film of cubic HoTl(110) on cubic La2Zr2O7(110) by r2SCAN+rVV10 -> shortest distance across the interface 2.18 Å, interface dipole potential step ΔV 1.56 eV
Lu8O8H7F (space group R3m), at 10 GPa by r²SCAN -> hole conductivity effective mass (directional harmonic mean) 1.243 m0